Computed values

amorphous hafnium magnesium aluminum oxynitride (Mg/(Hf+Mg+Al) = 0.19, Al/(Hf+Mg+Al) = 0.07, N/(N+O) = 0.48) / r2SCAN+rVV10 (remark: a learned potential made the glass; this method failed its lab check; its conductivities tend to be low) / AF thermal conductivity at 100 K 0.376 W/(m·K) / AF thermal conductivity at 150 K 0.515 W/(m·K) / AF thermal conductivity at 200 K 0.626 W/(m·K) / AF thermal conductivity at 250 K 0.709 W/(m·K) / AF thermal conductivity at 400 K 0.846 W/(m·K) / AF thermal conductivity at 500 K 0.889 W/(m·K)
amorphous Si83N17 at 2.543 g/cm³ / r2SCAN+rVV10 (remark: a learned potential made the glass; this method failed its lab check; its conductivities tend to be low) / AF thermal conductivity at 100 K 0.439 W/(m·K) / AF thermal conductivity at 150 K 0.598 W/(m·K) / AF thermal conductivity at 200 K 0.692 W/(m·K) / AF thermal conductivity at 250 K 0.750 W/(m·K) / AF thermal conductivity at 400 K 0.828 W/(m·K) / AF thermal conductivity at 500 K 0.849 W/(m·K)
a-Ti0.38Zr0.33Nb0.29O2.15 / r2SCAN+rVV10 (remark: a learned potential made the glass; this method failed its lab check; its conductivities tend to be low) / AF thermal conductivity at 100 K 0.473 W/(m·K) / AF thermal conductivity at 150 K 0.679 W/(m·K) / AF thermal conductivity at 200 K 0.829 W/(m·K) / AF thermal conductivity at 250 K 0.938 W/(m·K) / AF thermal conductivity at 400 K 1.12 W/(m·K) / AF thermal conductivity at 500 K 1.17 W/(m·K)
a-Ge0.24Te0.4Se0.36 / r2SCAN+rVV10 (remark: a learned potential made the glass; this method failed its lab check; its conductivities tend to be low) / AF thermal conductivity at 600 K 0.123 W/(m·K)
amorphous As24Te76 / r2SCAN+rVV10 (remark: this method failed its lab check; its conductivities tend to be low) / AF thermal conductivity at 600 K 0.133 W/(m·K)
a-Ti0.67Ta0.28Pb0.05O2.09 / r2SCAN+rVV10 (remark: a learned potential made the glass; this method failed its lab check; its conductivities tend to be low) / AF thermal conductivity at 100 K 0.409 W/(m·K) / AF thermal conductivity at 150 K 0.592 W/(m·K) / AF thermal conductivity at 200 K 0.727 W/(m·K) / AF thermal conductivity at 250 K 0.826 W/(m·K) / AF thermal conductivity at 400 K 0.990 W/(m·K) / AF thermal conductivity at 500 K 1.04 W/(m·K)
amorphous Ge33S37Se30 / r2SCAN+rVV10 (remark: a learned potential made the glass; this method failed its lab check; its conductivities tend to be low) / AF thermal conductivity at 600 K 0.180 W/(m·K)
a-Ta0.6Zr0.4O2.3 / r2SCAN+rVV10 (remark: a learned potential made the glass; this method failed its lab check; its conductivities tend to be low) / AF thermal conductivity at 100 K 0.396 W/(m·K) / AF thermal conductivity at 150 K 0.542 W/(m·K) / AF thermal conductivity at 200 K 0.650 W/(m·K) / AF thermal conductivity at 250 K 0.729 W/(m·K) / AF thermal conductivity at 400 K 0.862 W/(m·K) / AF thermal conductivity at 500 K 0.906 W/(m·K)